With r2SCAN, we obtain for cubic gallium vanadate (space group F-43m, no. 216) (remark: doubtful) a me* of 6.00 m_0. Calculations on tetragonal niobium oxytrichloride (space group P-421m, no. 113) with r2SCAN+rVV10 yield a me* of 14.00 m_0. With r2SCAN+rVV10, we obtain for Sr4SnSe5 (space group I4) a me* of 0.37 m_0. With r2SCAN, we obtain for orthorhombic RuNd3O7 (space group Amm2, no. 38) a me* of 2.20 m_0. With HSE06, we obtain for hexagonal LaSH (space group P-6m2, no. 187) (pressurized to 3 GPa) a me* of 0.33 m_0. Calculations on triclinic V3InO8 (space group P1, no. 1) with r2SCAN+U yield a me* of 5.30 m_0. Calculations on monoclinic Hf2NpNa3N6 (space group C2/m, no. 12) with r2SCAN yield a me* of 19.00 m_0. With r2SCAN, we obtain for tetragonal CuAg2TlF8 (space group I-4, no. 82) a me* of 46.00 m_0. With r2SCAN, we obtain for cubic CoThSb (space group F-43m, no. 216) a me* of 0.63 m_0. Calculations on TiCl2 (space group Pc) with r2SCAN+U+rVV10 yield a me* of 3.90 m_0. Calculations on monoclinic C10H8N2S2 (space group P21/c, no. 14) (pressurized to 4.5 GPa) with HSE06+D3 yield a me* of 0.98 m_0. Calculations on rhombohedral PrLa3K4Se8 (space group R-3m, no. 166) with r2SCAN+rVV10 yield a me* of 0.70 m_0. Calculations on trigonal Ti2HfBa3O9 (space group P-3m1, no. 164) with r2SCAN yield a me* of 0.82 m_0. With r2SCAN, we obtain for trigonal Zr2HfLi6N6 (space group P-31m, no. 162) a me* of 0.81 m_0. Calculations on orthorhombic ordered TmSI0.5Cl0.5 (space group Pmm2, no. 25) with r2SCAN+rVV10 yield a me* of 0.69 m_0. With r2SCAN, we obtain for monoclinic OsLaO5 (space group C2/c, no. 15) a me* of 2.30 m_0. Calculations on cubic PbMgCs2Cl6 (space group Fm-3m, no. 225) with PBEsol yield a me* of 0.45 m_0. With LDA, we obtain for rhombohedral ordered BiSbS1.5Se1.5 (space group R3m, no. 160) a me* of 0.19 m_0. Calculations on triclinic C8H8Cu3I3N6S (space group P-1, no. 2) with r2SCAN+rVV10 yield a me* of 4.20 m_0. Calculations on rhombohedral FrCmS2 (space group R-3m, no. 166) with r2SCAN+rVV10 yield a me* of 0.51 m_0. Calculations on trigonal GaAgP2Se6 (space group P-31c, no. 163) with r2SCAN+D3(BJ) yield a me* of 0.22 m_0. With r2SCAN+rVV10, we obtain for tetragonal HgFrCl2 (space group I4mm, no. 107) a me* of 0.26 m_0. Calculations on monoclinic Mg2SnNa2Te4 (space group C2/m, no. 12) with PBEsol yield a me* of 0.59 m_0. Calculations on MnAlW2O8 (space group P-1) with r2SCAN+U yield a me* of 8.20 m_0. Calculations on tetragonal SnTiS4 (space group I-4, no. 82) with r2SCAN yield a me* of 0.68 m_0. With r2SCAN+U, we obtain for rhombohedral Mo3RbCs2F12 (space group R-3m, no. 166) a me* of 1.50 m_0. With r2SCAN+rVV10, we obtain for rhombohedral PuNp3Rb4Se8 (space group R-3m, no. 166) a me* of 7.30 m_0. With rVV10, we obtain for triclinic C3H3N7O3 (space group P-1, no. 2) ((100) in-plane biaxial strain of +1.6%, no out-of-plane cell relaxation) (remark: doubtful) a me* of 8.72 m_0. Calculations on triclinic Sr2BaTeSeS (space group P1, no. 1) ((1,1) superlattice) with PBEsol (remark: doubtful) yield a me* of 0.39 m_0. With r2SCAN+U, we obtain for orthorhombic Co2TeO3F2 (space group Pnma, no. 62) a me* of 4.40 m_0. With r2SCAN+rVV10, we obtain for monoclinic LaBaAs2Se6 (space group P21/c, no. 14) a me* of 0.78 m_0. With PBEsol, we obtain for rhombohedral LaBa2SbO6 (space group R-3, no. 148) (biaxially strained by -1% in the (0001) plane) a me* of 0.63 m_0.